{"compound": "sodium magnesium tin telluride Na2MgSnTe4", "space_group": "I-42m", "system": "element: Na", "method": "PBEsol, harmonic", "ratio of upper to lower edge frequency of the lowest phonon band gap (PBEsol, 1 if no gap)": 1.17, "harmonic ZPVE at the GGA-PBEsol level [meV atom⁻¹]": 19.6, "phonon entropy at 298 K calculated with the PBEsol functional [J/(mol K)]": 374.4, "constant-volume heat capacity at 298 K (PBEsol, harmonic approximation) [J/(mol K)]": 193.6, "mean vibration frequency ⟨ω⟩ of sodium atoms with the PBEsol functional [cm-1]": 92, "DFT-PBEsol per-axis ⟨u²⟩^(1/2) of Na at T = 298 K [Å]": 0.245}